Simulation summary

crystal  space group  system  method  remark  result
C2H5LiO2  No. 61  -  r2SCAN+rVV10  -  hole density-of-states effective mass 14 m₀; valence band effective density of states N_v at 300 K 1.3e+21 cm⁻³; E(VB) − E(VB−1) 0.00 eV
Mg8V5O16  No. 2  gap: own, wavelength: 589, thickness: 50  r2SCAN+U with independent particles and r2SCAN+U's gap  -  optical absorption coefficient α at 589 nm 4.98 per μm; photovoltaic efficiency limit for an absorber thickness of 50 nm 9.6 %; ion-clamped dielectric constant within the independent-particle approximation (IPA) 4.53
La2Cu4GaAl  P-3m1  -  r2SCAN meta-GGA  -  reflectivity at 450 nm 47 %; reflectivity at 550 nm 58 %; reflectivity at 633 nm 61 %; reflectivity at 650 nm 62 %
GaMoO4F (100) surface  No. 129  10.2 Å thick  DFT (PBEsol)  -  specific surface energy 0.44 J m-2
PaOI  No. 166  -  r2SCAN+rVV10  -  hole effective mass in the ab plane 11 m₀
Tl3CeF6  No. 14  -  r2SCAN+U  -  hull distance 74 meV/atom; mass density 6.73 g cm⁻³
Na2YPuO4  No. 10  -  r2SCAN shifted to the HSE06 gap  -  static refractive index n(0) 1.92; optical dielectric constant 3.70; RI at 589 nm 1.99; long-wavelength Δn 0.213; optical birefringence at 589 nm 0.283; optical absorption edge at 1 μm⁻¹ (direct transitions only) 2.71 eV
Al2MoO6  P42/mnm  Mo vacancy  r2SCAN with HSE06 band edges  -  ε(2-/1-) − E_v 1.84 eV; E_c − ε(2-/1-) 0.37 eV
CuMn2Te4  No. 227  -  r2SCAN+rVV10  -  net spin moment 1.02 μ_B/atom
V3Mo2Cr2  No. 12  -  r2SCAN meta-GGA  -  mean atoms-in-molecules (AIM) basin volume for V 11.9 Å^3; mean atoms-in-molecules (AIM) basin volume for Mo 16.6 Å^3; mean atoms-in-molecules (AIM) basin volume for Cr 13.7 Å^3
Y2TeSe2  Immm  Br on Se's site, in the growth that favours it most  r2SCAN+rVV10 with HSE06 band edges  -  defect formation enthalpy with the Fermi energy at midgap -0.25 eV
ZrNiSi  No. 62  neutral Zr_Ni defect, 24-atom simulation cell  DFT (PBEsol)  -  N(E) within ~0.4 eV of E_F 0.570 states/eV per atom
CuAu-ordered InGaP2  P-4m2  In vacancy, in the growth that favours it most  r2SCAN with HSE06 band edges  -  defect formation energy at the valence band maximum (q = -3) 5.98 eV
Sr4Pt2Cu  No. 166  -  r2SCAN meta-GGA  -  Pt 5d electron count per atom (filled states) 9.6; centroid of the occupied Pt 5d PDOS (E_F = 0) -2.90 eV; Cu 3d electron count per atom (filled states) 9.9; centroid of the occupied Cu 3d PDOS (E_F = 0) -2.83 eV
Co3V(PO4)4  No. 6  -  r2SCAN+U  -  valence band effective density of states N_v at 300 K 6.2e+20 cm⁻³; valence-band separation E_v1 − E_v2 within the VBM spin channel 0.10 eV; absolute energy difference between the majority- and minority-spin VBMs 0.44 eV
MgScHfTiO6  R3  -  r2SCANh  -  heat of formation -3.49 eV per atom
K2CdO2  No. 139  -  DFT (PBEsol)  doubtful  hole conductivity effective mass (directional harmonic mean) 2.296 m₀
Tl2SmErS4  No. 10  -  r2SCAN+rVV10  -  heat of formation -1.72 eV per atom
La2YSc  No. 12  -  r2SCAN meta-GGA  -  incompressibility 33 GPa
wurtzite GaN  -  B_Ga-Si_Ga associate  r2SCAN meta-GGA  -  minimum computed energy of the pair at 4.5 Å relative to the pair at its shortest separation (total charge +1) -0.11 eV
LaFePdSi2  I-4m2  -  r2SCAN meta-GGA  -  average volume per atom 17.8 Å³/atom
Mg2FeAsO6  No. 146  -  r2SCAN+U  -  EFG tensor eigenvalue V_zz for Fe 2.21 ×10²¹ V/m²; electric field gradient asymmetry η at the iron nucleus 0.02; EFG tensor eigenvalue V_zz for As 1.11 ×10²¹ V/m²; electric field gradient asymmetry η at the arsenic nucleus 0.01; magnitude of e²qQ/h at the As site 8.33 MHz; position of the highest-frequency peak in the arsenic NQR spectrum 4.17 MHz
CoNiCuAl3  No. 38  -  SG4  -  N(E) within ~0.2 eV of E_F 0.487 states/eV per atom
NdNi2Sn2 (001) surface  No. 129  terminated by Ni over 2 Sn  r2SCAN meta-GGA  -  work function φ 4.43 eV